Calculated properties

r²SCAN predicts that LaGe (Pnma) has a magnetic moment of 0.00 μB per formula unit.
GGA-PBEsol gives Mn2HgMgTe4 (R3m) (remark: not the ground state) a magnetic moment of 10.0 μB per formula unit.
r²SCAN predicts that RhSrGe (Pnma) has a magnetic moment of 0.00 μB per formula unit.
r2SCAN-L predicts that CrH3 (Pm-3m) (remark: another spin order may be lower) has a magnetic moment of 2.45 μB per formula unit.
GGA-PBE gives L10 NiPt (P4/mmm) a magnetic moment of 0.97 μB per formula unit.
r2SCAN+rVV10 predicts that CdCs3Br5 (I4/mcm) has a magnetic moment of 0.00 μB per formula unit.
r2SCAN+U gives MnBaKO3 (P2_1/m) a magnetic moment of 0.00 μB per formula unit.
r²SCAN predicts that Zn5CuMg3 (P6_3/mcm) has a magnetic moment of 0.00 μB per formula unit.